First-principles data

DFT-PBE gives trigonal LiZnAlF6 (space group P-31c) a unit cell volume (18 atoms) of 189.4 Å³.
DFT-r2SCAN predicts that cubic HfTiRh2 (space group Fm-3m) has a unit cell volume of 256.5 Å³ and a number of formula units Z of 4.
PET-OMAD-S (machine-learned potential) predicts that Mg3GeC2N6 (space group C2/m) has a unit cell volume (24 atoms) of 281.6 Å³.
r2SCAN+D4 gives trigonal Cu3Al (space group P3m1) a unit cell volume (Z = 2) of 97.42 Å³.
DFT (LDA) gives monoclinic AsSb3 (space group Cm) a unit-cell volume of 220.3 Å³ and a number of formula units Z of 2.
DFT-r2SCAN gives hcp Pr (space group P63/mmc) a unit cell volume of 73.94 Å³ and a number of atoms in the cell of 2.
DFT-r2SCAN predicts that orthorhombic V3BO (space group Cmcm) has a unit-cell volume of 199.8 Å³, a number of atoms in the cell of 20 and a volume per atom of 9.990 Å³.
LAK gives tetragonal La2CrRu3P4 (space group P-4m2) (remark: doubtful) a volume of the unit cell of 177.1 Å³ and a number of atoms in the cell of 10.
DFT-r2SCAN predicts that rhombohedral Fe3Al2 (space group R-3m) has a volume of the conventional unit cell (hexagonal axes, 30 atoms) of 370.2 Å³ and a volume per atom of 12.34 Å³.
DFT-r2SCAN gives tetragonal ScZr2Ga2 (space group P4/mbm) a unit cell volume (Z = 2) of 200.3 Å³.
r2SCAN+D3(BJ)-ATM predicts that monoclinic MgSc2In (space group C2/m) has a unit cell volume of 176.7 Å³, a number of atoms in the cell of 8 and a volume per atom of 22.09 Å³.
DFT (LDA) predicts that tetragonal Ta2PdSb3 (space group P-4m2) has a cell volume of 116.4 Å³ and a number of atoms in the cell of 6.